Simulation summary

HgMg2S3 (space group Fdd2), (0 1 0) slab, 18.2 Å film / optB88-vdW (remark: doubtful: it includes the strain energy of another functional's geometry) / surface energy 0.57 J/m²
Co4CrGaMnSn (space group P4/mmm), (1 0 0) slab / r2SCAN meta-GGA / surface energy 1.95 J/m²
Mg6MnO8 (space group Fm-3m), (1 0 0) slab / r2SCAN meta-GGA / surface energy 1.14 J/m²
N3Ti4 (space group I4/mmm), (1 0 0) slab, 8.4 Å film / r2SCAN meta-GGA / surface energy 1.65 J/m²
GePdY (space group Imm2), (1 0 0) slab, terminated by GePdY over GePdY / r2SCAN meta-GGA / surface energy 1.51 J/m²
gamma-O9S3, (1 0 0) slab / r²SCAN+rVV10 / surface energy 0.10 J/m²
sulvanite Cu3S4V, (1 0 0) slab, terminated by half a layer of Cu over 2 S / r2SCAN meta-GGA / surface energy 0.57 J/m²
AgBiF4 (space group P4/mmm), (1 0 1) slab, 13.0 Å film / HSE06 hybrid DFT / surface energy 0.24 J/m²
Au2BaP4 (space group Fddd), (1 1 7) slab / r2SCAN meta-GGA / surface energy 0.58 J/m²
Ba4SSe3 (space group R-3m), (11-20) slab, 4.6 Å film / DFT-LDA (remark: doubtful: it includes the strain energy of another functional's geometry) / surface energy 0.64 J/m²
Ir2AuSi2 (space group I4/mmm), (101) surface, 6.9 Å film / HISS+SOC (remark: doubtful: it includes the strain energy of another functional's geometry) / surface energy 2.25 J/m²
Ba2S3 (space group I41md), (2 1 1) slab / r2SCAN meta-GGA / surface energy 0.49 J/m²
CKO3Rb (space group P21/c), (0 0 1) slab / r2SCAN meta-GGA / surface energy 0.32 J/m²
WMoC2 (space group P-6m2), (10-12) surface / r2SCAN meta-GGA / surface energy 3.77 J/m²
BaPtZn3 (space group Cmc21), (0 1 0) slab, 6.0 Å film / vdW-DF-C09 (remark: doubtful: it includes the strain energy of another functional's geometry) / surface energy 1.11 J/m²
GePV6 (space group Pm-3), (2 1 0) slab / r2SCAN meta-GGA / surface energy 2.56 J/m²
Sr3Fe2O5 (space group Immm), (001) surface / r2SCAN meta-GGA / surface energy 0.71 J/m²
CaRhSn2 (space group Cmcm), (0 1 0) slab / r2SCAN meta-GGA / surface energy 0.71 J/m²
CaMg2P2 (space group P-3m1), (10-11) slab / r2SCAN meta-GGA / surface energy 0.67 J/m²
Ag2Al (space group C2/c), (001) surface, 9.2 Å film / r2SCAN meta-GGA / surface energy 0.89 J/m²
ZnScRhO4 (space group Imma), (011) surface, ending in half a plane of Sc over Zn / r2SCAN meta-GGA / surface energy 1.69 J/m²
lacunar spinel AlS8V4 (space group F-43m), (1 0 0) slab, terminated by 4 S over 2 V / r2SCAN meta-GGA / surface energy 0.37 J/m²
Al6BrFNa4O24Si6Tl4 (space group P2), (1 1 0) slab / r2SCAN meta-GGA / surface energy 0.91 J/m²
AsCs2Te3 (space group P21/c), (1 0 -6) slab / r²SCAN+rVV10 / surface energy 0.27 J/m²